At the r2SCAN+rVV10 level, Cs3(O2)2 (Fdd2) shows a formation energy of -1.1 eV per atom.
According to r2SCAN meta-GGA, Ca2Mg7 (R-3m) has an elastic constant (C11) of 64.2 GPa, an elastic constant (C12) of 18.5 GPa, an elastic constant (C13) of 13.7 GPa, an elastic constant (C33) of 73.8 GPa, an elastic constant (C44) of 23.5 GPa and an elastic constant (C14) of 2.5 GPa.
According to r2SCAN+rVV10, ordered BaTe0.5Se0.5 (R-3m) has a bulk modulus of 36 GPa.
According to HSE06 hybrid DFT, CSbZr2 (R-3m) has a computed band gap of 0.0 eV.
According to Tersoff (force field), 21R-silicon carbide (+3.6% strain along [1-100], no Poisson relaxation) has an energy relative to the unstrained cell of 19.48 meV/atom and a uniaxial stress, positive in tension of 16.37 GPa.
According to HSE06 hybrid DFT, C2NZr3 (P-3m1) has an elastic constant C33 of 491.2 GPa, an elastic constant C44 of 192.1 GPa, a Poisson's ratio (Hill average) of 0.196, a longitudinal speed of sound in a polycrystal of 8.550 km/s, a transverse speed of sound in a polycrystal of 5.257 km/s and an elastic Debye temperature of 742.6 K.
At the r2SCAN meta-GGA level, CuGa4MnSe8 (R3m) (+1.5% biaxial strain parallel to (0001)) shows a magnetic moment of 0.3 μB per atom.
At the HSE06 with spin–orbit coupling level, conduction-band electrons in two-layer pseudowollastonite (calcium metasilicate) shows a Seebeck coefficient at 300 K (doping 1e+18 per cm³) of -397 μV/K, a Seebeck coefficient at 300 K (doping 1e+19 per cm³) of -207 μV/K and a Seebeck coefficient at 300 K (doping 1e+20 per cm³) of -65 μV/K.
According to r2SCAN meta-GGA, In3IrMg3Pd2 (P-62m) has a mean Bader basin volume (Mg) of 6.3 Å³, a mean Bader basin volume (Ir) of 26.3 Å³, a mean Bader basin volume (Pd) of 27.8 Å³ and a mean Bader basin volume (In) of 21.8 Å³.
According to optB88-vdW, Al3LaPt4 (R-3m) has a density of states within about 0.2 eV of the Fermi level of 0.288 states/eV per atom.
At the r2SCAN meta-GGA level, vanadium oxyphosphate (VO(PO4)) (Imm2) shows a density of 3.29 g/cm³, an energy above competing phases of 17 meV/atom and a cohesive energy of 5.59 eV/atom.
According to DFT (PBEsol), CaCdS3Sr (C2/c) has a mean distance from the Cd site to its 6 nearest neighbours of 2.783 Å.
At the r2SCAN+rVV10 level, nitrogen tetroxide (N2O4) (P-1) shows a distance to the next valence band of 1.19 eV.
According to r2SCAN meta-GGA, Al3La2Pd4Sc (P-4m2) has a mean Bader charge (La) of 1.51 e, a mean Bader charge (Sc) of 1.45 e, a mean Bader charge (Pd) of -2.04 e and a mean Bader charge (Al) of 1.22 e.
According to r2SCAN meta-GGA, the complex formed by a La substitutional on Hf and an Y substitutional on Hf (La_Hf–Y_Hf) in monoclinic hafnia has a metastable transition level above valence band (-1/-2) of 0.40 eV.
According to DFT (PBEsol), the (010) surface of Li3Tl2Br5 (C2/m) (4.2 Å film) has a surface electron affinity of 2.5 eV.
At the r2SCAN+U+rVV10 level, Tl2CoBr4 (P21/m) shows a bulk over shear modulus of 3.62, a longitudinal sound speed of 2.01 km/s, a transverse sound speed of 0.91 km/s, a mean sound speed of 1.02 km/s, a Debye temperature of 96 K and a minimum lattice thermal conductivity of 0.21 W/(m K).
At the r2SCAN meta-GGA level, VIrGe (F-43m) shows a distance to the next valence band of 0.00 eV.
At the r2SCAN meta-GGA level, CaF6Mg2 (C2/m) shows an electron Frohlich coupling of 4.38, an electron polaron binding of 253 meV, an electron polaron mass of 1.7 m_e and a mean longitudinal polar phonon of 54 meV.
According to r2SCAN meta-GGA, Y2Pd2Al (C2/c) has a plasma energy in r2SCAN of 3.07 eV, a resistivity at 300 K of a square wire 8 nm wide in r2SCAN of 51.9 μΩ cm, a phonon-limited resistivity at 77 K by Ziman's formula in r2SCAN of 9.43 μΩ cm, a Drude lifetime of the electrons at 300 K in r2SCAN of 10.0 fs, a rise of the phonon-limited resistivity with temperature at 300 K of 0.354 % per K and a ratio of the highest to the lowest resistivity by direction in r2SCAN of 2.23.
According to N12-SX, Al2Ga3InP6(100) (C2) (5.9 Å thick film) has a surface ionization energy of 5.9 eV.
At the r2SCAN+U level, Mg2NiO6W (R3) shows an electrons per atom (filled shells, Ni 3d) of 8.2, a band centre from the valence band top (filled shells, Ni 3d) of -2.37 eV, an electrons per atom (filled shells, W 5d) of 3.0, a band centre from the valence band top (filled shells, W 5d) of -4.65 eV, an electrons per atom (filled shells, O 2p) of 5.1 and a band centre from the valence band top (filled shells, O 2p) of -2.66 eV.
According to r2SCAN shifted to the HSE06 gap with spin–orbit coupling, AlBiCu2S4 (I-42m) has a refractive index at long wavelengths of 2.99, an electronic permittivity of 8.92, a refractive index at 589 nm of 2.83, a birefringence at long wavelengths of 0.298, a birefringence at 589 nm of 0.341 and an onset of direct absorption at 1 per μm of 1.32 eV.
At the r2SCAN+D3(BJ) level, S5Sb4 (P21) (at a pressure of 1 GPa) shows a volume of 27 Å³ per atom.
At the SCAN+rVV10 level, ordered Sn0.5Ge0.5Se (C2/m) shows an energy relative to the C2/m order of -3.516 meV/atom.
At the r2SCAN meta-GGA level, BGeLiO4 (I-4) shows an electron Frohlich coupling of 1.77, an electron polaron binding of 174 meV, an electron polaron mass of 0.83 m_e and a mean longitudinal polar phonon of 96 meV.
According to r2SCAN meta-GGA, Tl2Zn(H2P2O7)2·2H2O (P-1) has an electron Frohlich coupling of 6.01 and a mean longitudinal polar phonon of 38 meV.
According to r2SCAN+rVV10, GeS4Sr2 (Ama2) has a mean Bader charge (Sr) of 1.56 e, a mean Bader charge (Ge) of 1.41 e and a mean Bader charge (S) of -1.13 e.
At the r2SCAN with spin–orbit coupling level, conduction-band electrons in BaMg2Se3 (Immm) shows a highest power factor over relaxation time (with a coefficient of at least 100 microvolt per K, 900 K) of 14 ×10¹⁰ W/(m K² s).
According to r2SCAN meta-GGA, Al23GdGe6O48 (Pm) has a density of 4.23 g/cm³, an energy above competing phases of 36 meV/atom and a cohesive energy of 6.11 eV/atom.
At the DFT (PBEsol) level, O6SnSrTe(11-20) (P312) (10.7 Å thick film) shows a surface energy of 1.2 J/m².
At the DFT (PBEsol) level, AlHf2Zr (P4/mmm) shows a lowest optical phonon at the zone centre (negative if imaginary) of 125.2 cm⁻¹, a resistivity from phonons at 300 K (in the basal plane) of 33.70 μΩ cm, a resistivity from phonons at 300 K (along c) of 29.59 μΩ cm, an electron-phonon coupling constant λ of 0.394 and an electrons' mean free path at 300 K of 4.834 nm.